Calculated properties

According to r2SCAN, the CoGe(110) surface (Pm3̄m) has an O adsorption energy (r2SCAN) of 0.30 eV, a N adsorption energy (r2SCAN) of 0.57 eV and a r2SCAN adsorption energy of N relative to that of O of 0.271 eV.

According to r2SCAN, the Ga₂W₁₀C₉(0001) surface (P6̄m2) (slab: large) has an O adsorption energy (r2SCAN) of -1.22 eV.